formula  space group  functional  shortest Sn–neighbor distance in the first coordination shell [Å]  d_max from Sn to its first coordination shell [Å]
SnTiO3  P2_1/m, no. 11  r²SCAN+rVV10  2.102  2.246